DFT results

* Zr2TiNbN4 (space group #156): PET-OMat-S (machine-learned potential) unit-cell volume 89.59 Å³, number of atoms in the cell 8
* MnIr2O5 (space group #31): r²SCAN+U unit-cell volume (Z = 10) 864.0 Å³
* YNbSe4 (space group #88): DFT (r2SCAN) unit-cell volume (Z = 4) 635.6 Å³
* Ba5As2OSe (space group #123): MACE-MPA-0 (machine-learned potential) unit-cell volume (Z = 1) 317.8 Å³, volume per atom 35.31 Å³
* Ni7Al2 (space group P-3m1): PET-OMat-S (machine-learned potential) unit-cell volume 101.1 Å³, number of atoms in the cell 9
* Sn3MoS8 (space group #187): PBE+D3(BJ) unit-cell volume 249.3 Å³, number of formula units Z 1
* Y3NiZn2 (space group Pnma): DFT (r2SCAN) unit-cell volume (Z = 4) 534.0 Å³, volume per atom 22.25 Å³
* beta-triniobium octabromide: PBE0 unit-cell volume (hexagonal axes) 1914 Å³, number of formula units Z 6
* Cu2GaAlO4 (space group #10): DFT (PBE) unit-cell volume 86.78 Å³, number of formula units Z 1
* CaIn2PbI3Br3 (space group #1): DFT (r2SCAN) unit-cell volume 408.1 Å³, number of formula units Z 1
* Y3Sc2In2N7 (space group #139): DFT (PBEsol) unit-cell volume (28 atoms) 364.5 Å³
* cubic SbK3 (space group Fm-3m): PBE+D3(BJ) unit-cell volume 583.1 Å³, number of atoms in the cell 16